{"formula": "beta-Ca2SiO4", "sg": "P21/c", "case": "neutral Ca vacancy, Ca-rich", "xc": "DFT (r2SCAN)", "defect formation energy [eV]": 9.26}
{"formula": "CaMg2Bi2", "sg": "P-3m1", "xc": "DFT (r2SCAN)", "density [g/cm³]": 5.59, "energy above competing phases [meV/atom]": -92, "cohesive energy [eV/atom]": 2.72, "experimental value": "density = 5.8 g/cm³ (Al2CaSi2 type, direct density measurement)"}
{"formula": "Fe3Zn", "sg": "No. 221", "xc": "DFT (r2SCAN)", "density [g/cm³]": 8.00, "cohesive energy [eV/atom]": 3.85, "states at Fermi level [per eV per atom]": 0.672}
{"formula": "BiW2O6", "sg": "No. 123", "xc": "DFT (r2SCAN)", "spin polarisation of the current, negative for the minority spin [%]": 0.0, "lowest plasma frequency of any direction [eV]": 2.31, "highest plasma frequency of any direction [eV]": 5.12, "resistivity times mean free path [10⁻¹⁶ Ω m²]": 14.7, "resistivity times mean free path, along the best axis [10⁻¹⁶ Ω m²]": 10.9, "resistivity times mean free path, along the worst axis [10⁻¹⁶ Ω m²]": 47.0}
{"formula": "In2TeSe", "sg": "R3m", "case": "sheet, 2 layers", "xc": "PET-OMAD-S+D3(BJ) (machine-learned potential)", "cleavage energy [J/m2]": 0.51}
{"formula": "CdZn4S3Se2", "sg": "Cm", "xc": "HSE06@PBE", "theoretical band gap [eV]": 2.48}
{"formula": "La2SnS5", "sg": "Pbam", "xc": "hybrid DFT (HSE06)", "theoretical least direct gap [eV]": 0.73, "theoretical band gap with spin-orbit coupling [eV]": 0.58}
{"formula": "LaAgPb2", "sg": "No. 129", "case": "fixed LaAgSb2 cell", "xc": "DFT (PBEsol)", "mean distance to the nearest neighbour [Å]": 3.019, "mean distance from the Pb site to its first shell of neighbours [Å]": 3.157}